First-principles data

crystal	symmetry	functional	result
TiTaSi4	Amm2	r2SCAN	unit cell volume 173.3 Å³; number of atoms in the cell 12; volume per atom 14.45 Å³
La4Bi2N	I4/mmm	r2SCAN+rVV10	unit cell volume (Z = 2) 422.0 Å³; volume per atom 30.14 Å³
Li3Ni8B6	C222	PBE	unit cell volume (34 atoms) 346.5 Å³
BeNiF6	R-3	r2SCAN+rVV10	unit cell volume (hexagonal axes, Z = 3) 216.0 Å³
La2RuGa	P21/m	r2SCAN	unit cell volume 205.5 Å³; number of atoms in the cell 8; volume per atom 25.69 Å³
HfAuAl	R3m	r2SCAN	unit cell volume (hexagonal axes) 1023 Å³; number of atoms in the cell 54
cobalt metal	P63/mmc	r2SCAN	unit cell volume 106.9 Å³; number of atoms in the cell 10
AlB3N4	P-4m2	SG4	unit cell volume (Z = 1) 54.80 Å³